Calculated properties

r²SCAN+U+rVV10 run on TiMoBr2Cl4 (C2/m) finished: net moment = 0.00 μB per formula unit
r²SCAN+D4 run on Si₂SeS (Pmc2₁) finished: total magnetic moment = 0.00 μB/formula unit